Computed values

Formula & Symmetry & System & Functional & Result \\
\hline
TiFeAs & Pnma & double counting: fixed, kelvin: 600 & PBEsol+DMFT at 600 K with a fixed double counting, paramagnetic & charge gap of the paramagnetic DMFT solution 0.0 eV; mass renormalisation factor within DMFT 1.4; γ per formula unit (DMFT) 10.5 mJ/(mol K²); DMFT long-time local moment along one axis in the paramagnetic state, maximum over sites 0.4 μ_B; largest unscreened (instantaneous) local moment along one axis within DMFT 1.79 μ_B \\
Co7Se8 & P-3m1 & double counting: fixed, kelvin: 600 & PBEsol+DMFT at 600 K with a fixed double counting, paramagnetic & charge gap of the paramagnetic DMFT solution 0.0 eV; mass renormalisation factor within DMFT 2.3; γ per formula unit (DMFT) 82.8 mJ/(mol K²); DMFT long-time local moment along one axis in the paramagnetic state, maximum over sites 0.9 μ_B; largest unscreened (instantaneous) local moment along one axis within DMFT 1.62 μ_B \\
Co$_{2}$IrPd$_{2}$ & I4/mmm & double counting: fixed, kelvin: 600 & PBEsol+DMFT at 600 K with a fixed double counting, paramagnetic & charge gap of the paramagnetic DMFT solution 0.0 eV; mass renormalisation factor within DMFT 2.2; γ per formula unit (DMFT) 47.3 mJ/(mol K²); DMFT long-time local moment along one axis in the paramagnetic state, maximum over sites 1.0 μ_B; largest unscreened (instantaneous) local moment along one axis within DMFT 1.73 μ_B \\
Mg$_{3}$NiO$_{4}$ & Pm$\bar{3}$m & double counting: following, kelvin: 600 & PBEsol+DMFT at 600 K, paramagnetic & charge gap of the paramagnetic DMFT solution 5.0 eV; DMFT long-time local moment along one axis in the paramagnetic state, maximum over sites 1.9 μ_B; largest unscreened (instantaneous) local moment along one axis within DMFT 1.91 μ_B \\